We ran r2SCAN+rVV10 on Rb2Tl2SnCl6 in C2/m and found that its first-neighbor distance r(Sn–Cl) is 2.85 Å, its first-neighbor distance r(Tl–Cl) is 3.13 Å and its first-neighbor distance r(Rb–Cl) is 3.22 Å. We ran r2SCAN+rVV10 on CsCdAuS2 in Cmme, orthorhombic and found that its E above hull is 0.0 meV per atom, its E_coh is 3.29 eV/atom, its mass density is 6.10 g/cc and its energy of formation including the spin-orbit interaction is -0.870 eV/atom. We ran r2SCAN+U on Ca2Mo3O8 in P63mc (at 600 K) and found that its frequency at 50% cumulative lattice thermal conductivity for 100 nm grains is 67 cm-1 and its frequency at 90% cumulative lattice thermal conductivity for 100 nm grains is 218 cm-1. We ran r²SCAN on CuBe2AlS4 in Pmn21 and found that its mass density is 3.00 g/cc, its signed distance to the hull of all other phases (positive above) is 28 meV per atom and its E_coh is 4.43 eV/atom.